Calculated properties

formula, symmetry, theory, result
RbInPaCl6, P-31c, r2SCAN+rVV10, unit cell volume (Z = 2) 614.7 Å³
Pb2TiZrO6, Fm-3m, r2SCAN+rVV10, unit cell volume 524.4 Å³; number of formula units Z 4; volume per atom 13.11 Å³